- AlPd4Hf3 in No. 123: r²SCAN states at the Fermi level 0.63 per eV per atom
- amorphous Ge24Si16Sb15Te45: r2SCAN with HSE06's shift (remark: a learned potential made the glass; this method failed a lab check: Tauc gap, between like materials) calculated Tauc gap 0.701 eV
- Pd8Pt in No. 139: HSE12 density of states within about 0.4 eV of the Fermi level 1.156 states/eV per atom
- Cd3Ga2Ge3O12 in Ia-3d: r²SCAN volume 11.4 Å³ per atom
- Cd4HgS5 in No. 160, point defect Ag_Hg: the study of a defect (r2SCAN, against HSE06's band edges) defect's formation energy in mid-gap, under the growth that favours it 0.57 eV
- GaAuCd2Te4 in No. 121: r2SCAN+rVV10 calculated least direct gap 0.43 eV, calculated band gap with spin-orbit coupling 0.25 eV
- Ti3HfN4 in No. 65, double counting: fixed, bands: pbesol, kelvin: 600: PBEsol+DMFT at 600 K with a fixed double counting magnetic ions' share of the states at the poorer edge of the gap by DMFT, taken as 0 if there is no gap or a wide band sets it 0.00 %
- RbTlS in R3m: r2SCAN+D3(BJ) calculated widest gap near the Fermi level 1.884 eV, calculated gap between filled and empty levels 1.884 eV
- SnRhS in No. 14, point defect Cl_S: r2SCAN with HSE06 band edges (remark: further charges may be stable) transition level above valence band (+1/0) 0.22 eV, transition level below conduction band (+1/0) 0.33 eV
- W4TaN5 in No. 38: GGA-PBEsol energy of formation -0.49 eV per atom
- La4IrPd in P21/m: r²SCAN width of hyperbolic range 0.00 eV, mean interband ε2 from 800 to 2500 nm 44
- SrIrGe3 in I4mm: r²SCAN root mean square Fermi speed 0.64 ×10⁶ m/s, coupling weighted logarithmic mean phonon energy 14 meV, coupling weighted root mean square phonon energy 16 meV, lambda times mean square phonon energy 110 meV², phonon energy below which half of lambda lies 14 meV, highest phonon energy 31 meV
- C5N4 in No. 161: rVV10 lowest optical phonon at the zone centre (negative if imaginary) 51.86 cm⁻¹
- PbRa4S5 in No. 79: HSE calculated least direct gap 3.44 eV, calculated band gap with spin-orbit coupling 3.06 eV, calculated least direct gap with spin-orbit coupling 3.07 eV
- OsSi4P4 in No. 1: r²SCAN density 4.66 g/cm³, energy above competing phases -75 meV/atom, cohesive energy 4.86 eV/atom
- AlCd2KTe4 in No. 31: r²SCAN density 4.50 g/cm³, energy above competing phases 75 meV/atom, cohesive energy 2.65 eV/atom
- MgBi2Se4 in No. 166, point defect Li_Mg: DD-RSH-CAM transition level above valence band (0/-1) 0.00 eV, transition level below conduction band (0/-1) 1.21 eV
- C5H7ClNO4PZn in No. 14: r2SCAN+rVV10 field gradient Vzz (N) 1.81 ×10²¹ V/m², field gradient's asymmetry (N) 0.45, quadrupole coupling size (N) 0.895 MHz, highest NQR line (N) 0.772 MHz, field gradient Vzz (Zn) -1.32 ×10²¹ V/m², field gradient's asymmetry (Zn) 0.56
- ilmenite-type ZnSiO3 in R-3: r²SCAN mean electron mass 0.36 electron masses
- SnY4Te3 in No. 139: r2SCAN+rVV10 states at the Fermi level 0.39 per eV per atom
- GaMn2CeO6 in No. 146: HSE calculated least direct gap 0.98 eV
- chalcopyrite ZnSnN2 in I-42d, at 600 K: r²SCAN lattice thermal conductivity 22 W/(m K), isotopically pure lattice thermal conductivity 23 W/(m K), lattice thermal conductivity in 100 nm grains 12 W/(m K), lattice thermal diffusivity 7.7 mm²/s, isochoric heat capacity 2.84 MJ/(m³ K), heat capacity weighted anharmonic linewidth percent of frequency 1.0
- Ti4Mn3Cu in Pmmm: r2SCAN with spin–orbit coupling orbital moments (spins along b, Cu) -0.001 μB, orbital moments (spins along a, Cu) -0.003 μB
- Hf4NiB in P4/mcc: r²SCAN net moment 0.00 μB per atom